Computed values

Crystal & Symmetry & System & Functional & Remark & Volume change of the host lattice [Å³ per solute atom] \\
\hline
LiTbGe & #189 & dilute In solute & r²SCAN & it replaces Ge & 9.2 \\